DFT results

r2SCAN+rVV10 predicts that Nb3TeAt7 [P3m1, No. 156] has an energy above hull of 0.0 meV/atom, a density of 8.23 g/cm³, a formation energy with spin-orbit coupling of -0.331 eV/atom and a states at Fermi level with spin-orbit coupling of 0.07 per eV per atom.
HSE06 with spin–orbit coupling gives hole-type charge carriers in Mg2HfTiN4 [P2/m, No. 10] a Seebeck coefficient at 900 K (doping 1e+18 per cm³) of 698 μV/K, a Seebeck coefficient at 900 K (doping 1e+19 per cm³) of 500 μV/K, a Seebeck coefficient at 900 K (doping 1e+20 per cm³) of 311 μV/K and a Seebeck coefficient at 900 K (doping 1e+21 per cm³) of 155 μV/K.
r2SCAN+rVV10 predicts that CsPdS [C2/m, No. 12] has a reflectance (450 nm) of 14 %, a reflectance (550 nm) of 19 %, a reflectance (633 nm) of 34 % and a reflectance (650 nm) of 36 %.
DFT (LDA) predicts that the Ge3C2(110) surface [Imm2, No. 44] (4.9 Å film) (remark: doubtful: it includes the strain energy of another functional's geometry) has a surface energy of 1.90 J/m2.
MS-B86bl predicts that LaAgIn5 [P4/mmm] (-1.5% biaxial strain in the (001) plane) (remark: doubtful) has a density of states within about 0.2 eV of the Fermi level of 0.422 states/eV per atom.
r2SCAN+U gives σ-Ni2P2O7 a distance to the next valence band of its spin of 0.03 eV.
DFT-r2SCAN gives SrCa3Au4Sb4 [Fmm2, No. 42] (remark: doubtful: the cell and its end members may not have kept one structure) an energy of mixing from SrAuSb and CaAuSb in the P-6m2 structure of 5.282 meV/atom.
HSE06 with spin–orbit coupling predicts that hole-type charge carriers in C6H3Li2N3O7 [P2_1, No. 4] (remark: The holes are so heavy that they may hop rather than move in bands, which the calculation assumes) has a highest power factor over relaxation time (300 K) of 6.3 ×10¹⁰ W/(m K² s), a highest power factor over relaxation time (600 K) of 6.9 ×10¹⁰ W/(m K² s) and a highest power factor over relaxation time (900 K) of 6.3 ×10¹⁰ W/(m K² s).
r2SCAN with spin–orbit coupling gives free carriers (electrons) in ZnGa2S4 [P-42m, No. 111] a Seebeck coefficient at 900 K (doping 1e+18 per cm³) of -491 μV/K, a Seebeck coefficient at 900 K (doping 1e+19 per cm³) of -300 μV/K and a Seebeck coefficient at 900 K (doping 1e+20 per cm³) of -160 μV/K.
DFT-PBEsol gives AgCd2GaTe4 [Pm] a shear modulus (Hill average) of 13.08 GPa, a Young's modulus (Hill average) of 35.63 GPa, a Poisson's ratio (Hill average) of 0.362, a longitudinal speed of sound in a polycrystal of 3.206 km/s, a transverse speed of sound in a polycrystal of 1.489 km/s and an elastic Debye temperature of 157.1 K.
r2SCAN+rVV10 gives K3UPu2S6 [C2/m, No. 12] a sizes of spin moments (with spin-orbit coupling, U) of 2.28 μB, a sizes of spin moments (with spin-orbit coupling, Pu) of 4.65 μB and a net spin moment (with spin-orbit coupling) of 12.58 μB per formula unit.
DFT-r2SCAN gives the SrMg2Pt(001) surface [Cmcm, No. 63] (Mg termination above SrPt) a surface energy of 0.75 J/m2.
DFT-PBEsol gives SrZnSn [P6_3/mmc, No. 194] a lowest optical phonon at the zone centre (negative if imaginary) of 43.42 cm⁻¹.
PBEsol+DMFT gives FeZnSn2O6 [R3, No. 146] a largest lasting moment of a d shell in the paramagnet of 3.859 μB and a largest instantaneous moment of a d shell of 3.879 μB.
G0W0+BSE gives BaHfAs2O8 [C2/m, No. 12] a binding energy of the lowest direct exciton of 1.496 eV, an energy of the lowest bright exciton of 5.823 eV and a refractive index at 589 nm with excitons of 1.742.
r2SCAN with HSE06 band edges predicts that the MoRu–a-HfSiO4 interface (remark: a learned potential made the glass; doubtful) has a hole barrier of 4.463 eV.
HSE06 with spin–orbit coupling predicts that free carriers (electrons) in cubic Mg2Si has a Seebeck coefficient at 600 K (doping 1e+18 per cm³) of -438 μV/K, a Seebeck coefficient at 600 K (doping 1e+19 per cm³) of -343 μV/K, a Seebeck coefficient at 600 K (doping 1e+20 per cm³) of -174 μV/K and a Seebeck coefficient at 600 K (doping 1e+21 per cm³) of -77 μV/K.
HSE06+D3 predicts that MgSc2Se4 [R-3m, No. 166] (remark: without LO-TO splitting) has a top optical phonon of 370 cm-1.
DFT-r2SCAN predicts that La3N2Br [P6_3/mmc, No. 194] has a states at the Fermi level per eV per atom of its element (La 5d) of 0.61, a states at the Fermi level per eV per atom of its element (La 4f) of 0.13, a states at the Fermi level per eV per atom of its element (N 2p) of 0.052 and a states at the Fermi level per eV per atom of its element (Br 4p) of 0.024.
DFT-HSE06 predicts that F_O in Sr2CuGaO3S [P4/nmm, No. 129] (site 2c at 0.25 0.25 0.57) has a transition level above valence band (+1/0) of 2.04 eV and a transition level below conduction band (+1/0) of 0.02 eV.
DFT-r2SCAN gives Ba4SrAu3 [Cc] a resistivity times mean free path along worst axis of 71.0 ×10⁻¹⁶ Ω m².
r2SCAN+rVV10 predicts that NdBrCl2 [P21/m] (remark: 4f levels left out) has an energy above hull of 0.0 meV/atom and a density of 4.63 g/cm³.
r2SCAN+U predicts that CuNiHfO4 [P2/c, No. 13] has a calculated least direct gap of 1.02 eV.
r2SCAN+rVV10 predicts that LiTlZrF6 [P312] has an energy of formation of -3.39 eV/atom.